Simulation summary

| formula | space group | method | result |
|---|---|---|---|
| CsRb2TlBi2 | Ibam | r2SCAN+rVV10 | unsigned quadrupole coupling constant (QCC) of Bi 719 MHz; highest Bi NQR frequency 119 MHz |
| CsGeH3 | Pnma | r²SCAN | unsigned quadrupole coupling constant (QCC) of Ge 68.5 MHz; highest Ge NQR frequency 11.4 MHz |
| BaCuPd2F8 | P-1 | r2SCAN+U | unsigned quadrupole coupling constant (QCC) of Cu 112 MHz; highest Cu NQR frequency 62.9 MHz |
| Ca2Pt3InGe4 | P-4m2 | r²SCAN | unsigned quadrupole coupling constant (QCC) of In 111 MHz; highest In NQR frequency 18.6 MHz |